{"formula": "ordered Rb0.5Na0.5CaCl3", "sg": "#146", "xc": "r2SCAN+rVV10", "average electron effective mass [m₀]": 0.46}
{"formula": "AlMg3Ca4", "sg": "#123", "xc": "DFT (r2SCAN)", "aluminum electric field gradient (V_zz) [×10²¹ V/m²]": -0.67, "EFG asymmetry parameter η at the Al site": 0.00, "absolute value of the nuclear quadrupole coupling constant of aluminum [MHz]": 2.37, "Al NQR frequency ν_NQR (highest line) [MHz]": 0.712}